DFT results

Cu2IrAg in P4/mmm was studied in PBEsol, where its unit-cell volume (Z = 1) equals 53.00 Å³ and its volume per atom equals 13.25 Å³. Within PBEsol, cubic RuAuP in F4̄3m is found to have a unit-cell volume (Z = 4) of 183.8 Å³.